Within DFT-PBEsol, the monoclinic Al2Ga2GeO8(001) surface (space group C2/m, no. 12) (slab thickness = 22.9 Å) is found to have a theoretical smallest direct gap of 1.514 eV.
Within r²SCAN+rVV10, AgAsOF4 (space group I-4) is found to have a total magnetic moment per atom of 0.0 μ_B/atom.
monoclinic HfCoBi2O6 (space group Pc, no. 7) was studied in r²SCAN+U, where its total magnetic moment per atom equals 0.0 μ_B/atom.
Within DD-r²SCANH with spin-orbit coupling, rhombohedral GePBr7 (space group R3m, no. 160) is found to have an energy by which the lowest direct gap exceeds the band gap with the DD-r2SCANH functional of 0.07 eV.